Computed values

Calculations on MgMn2HgSTe3 [Pm, monoclinic] with r2SCAN (remark: not the ground state) yield an average first-shell bond length around the Mn site of 2.651 Å.